DFT (PBEsol) gives NaCaCoH₆ (F4̄3m, No. 216) (remark: without LO-TO splitting) a top optical phonon of 1864 cm⁻¹.

r2SCAN+U gives Sr₆UO₈ (Fm3̄m, No. 225) (remark: without LO-TO splitting) a top optical phonon of 551 cm⁻¹.

Stillinger-Weber (force field) gives Hg₇Se₃Te₄ (R3m, No. 160) (remark: without LO-TO splitting) a top optical phonon of 207 cm⁻¹.

DFT-LDA predicts that SbSAt (P2₁/m, No. 11) (remark: without LO-TO splitting) has a top optical phonon of 271 cm⁻¹.